## luzonite-type In0.75Ga0.25As (P-43m), conduction-band electrons
HSE06 with spin–orbit coupling results
maximum PF/τ at 900 K with a Seebeck coefficient of at least 100 μV/K in magnitude: 3.7 ×10¹⁰ W/(m K² s)

## LiHf2H6 (Immm)
DFT (r2SCAN) results
modulus of rigidity (G): 59 GPa
elastic modulus (E): 148 GPa

## ordered LaGe0.5Si0.5 (Amm2)
DFT (r2SCAN) results
mean atoms-in-molecules (AIM) basin volume for La: 25.2 Å^3
mean atoms-in-molecules (AIM) basin volume for Ge: 27.8 Å^3
mean atoms-in-molecules (AIM) basin volume for Si: 27.1 Å^3

## CdSe (cadmium selenide) (Pmmn)
r2SCAN+rVV10 results
conduction-band effective mass: 0.14 m_0
experiment: CdSe (P63mc): electron mass 0.13 m_e (at Γ)